formula & space group & method & mean atomic volume [Å^3/atom] \\
\hline
Zr$_{3}$Ru$_{2}$Rh & P4/mmm, #123 & r2SCAN & 17.4 \\